Simulation summary

PET-MAD-S 1.6+D3(BJ) (machine-learned potential) predicts that rock-salt GaN has a cell volume V of 74.37 Å³ and a number of formula units Z of 4.